Calculated properties

At the HSE06+D3(BJ) level, SnBrI3 [P21] shows a unit cell volume of 415.6 Å³ and a number of formula units Z of 2. At the DFT-r2SCAN level, GaAl$_2$As$_2$Bi [Cm] shows a unit cell volume of 307.3 Å³, a number of formula units Z of 2 and a volume per atom of 25.60 Å³. According to PET-OMAD-S (machine-learned potential), Al$_4$B$_2$N$_2$As$_3$P [P1] has a unit cell volume of 177.6 Å³ and a number of atoms in the cell of 12. At the HSEsol level, CsErHgSe3 [Cmcm] shows a unit cell volume of 724.6 Å³, a number of formula units Z of 4 and a volume per atom of 30.19 Å³. According to DFT (LDA), rutile GeO$_2$ has a unit cell volume of 56.37 Å³ and a number of atoms in the cell of 6. At the MACE-MPA-0 (machine-learned potential) level, Rb4K2AsP [C2/m] shows a unit cell volume (32 atoms) of 1290 Å³. At the DFT-PBEsol level, NbNiP$_2$ [P6$_3$/mmc] shows a unit cell volume of 109.7 Å³ and a number of formula units Z of 2. According to DFT-PBE, Ag$_3$Ba$_2$Ge$_5$ [P$\bar{4}$m2] has a unit cell volume (Z = 1) of 236.6 Å³. According to DFT-r2SCAN, YCa$_3$NP$_2$ [Immm] has a unit cell volume (14 atoms) of 311.9 Å³ and a volume per atom of 22.28 Å³. At the DFT-r2SCAN level, La$_6$C$_3$F$_2$ [C2/m] shows a unit cell volume of 477.2 Å³ and a number of atoms in the cell of 22. According to DFT-r2SCAN, Ag$_5$PS$_4$ICl [Pm] has a unit cell volume of 274.3 Å³ and a number of atoms in the cell of 12. According to r2SCAN+rVV10, SrMn2P2 [P-3m1] has a unit cell volume of 104.4 Å³ and a number of atoms in the cell of 5. At the DFT-PBE level, AuEu$_2$As [R$\bar{3}$m] shows a unit cell volume (hexagonal axes, 12 atoms) of 356.5 Å³. According to DFT-HSE06, Mg2LaPd [Cmcm] has a unit cell volume (Z = 4) of 381.2 Å³. At the r2SCAN+U level, CrMn$_2$ZnO$_6$ [P1] shows a unit cell volume of 99.00 Å³, a number of atoms in the cell of 10 and a volume per atom of 9.900 Å³. At the DFT-r2SCAN level, M-type LuTaO4 [C2/c] shows a unit cell volume (24 atoms) of 283.9 Å³ and a volume per atom of 11.83 Å³. According to DFT (LDA), full-Heusler Pd$_2$LiSi has a unit cell volume of 197.0 Å³ and a number of formula units Z of 4. According to HSE06+D3, W$_7$OsS$_{16}$ [Cm] has a unit cell volume of 806.4 Å³ and a number of atoms in the cell of 48. According to DFT-PBEsol, CuFe$_4$Cr [F$\bar{4}$3m] (remark: doubtful) has a unit cell volume (Z = 4) of 271.3 Å³. At the DFT-PBEsol level, Pb2Ge8Se3STe6 [Cm] shows a unit cell volume of 1017 Å³ and a number of atoms in the cell of 40. At the DFT-r2SCAN level, Hf2Co [Fd-3m] shows a unit cell volume of 1712 Å³ and a number of atoms in the cell of 96. At the r2SCAN+U level, CuBaSi$_2$O$_6$ [I4/mmm] shows a unit cell volume of 556.0 Å³ and a number of atoms in the cell of 40. According to DFT-PBEsol, Hf$_2$MgS$_4$ [C2/m] has a unit cell volume (Z = 2) of 268.0 Å³. According to PET-OMat-S+D3(BJ) (machine-learned potential), AsTaBr8 [P2/m] has a unit cell volume of 297.7 Å³ and a number of atoms in the cell of 10.